Sc2O2S (space group No. 194) by DFT-r2SCAN → cell volume V (Z = 2) 135.2 Å³, volume per atom 13.52 Å³